compound & symmetry & functional & V/N [Å^3/atom] \\
\hline
CuN3 & Cmcm & r2SCAN+rVV10 & 11.7 \\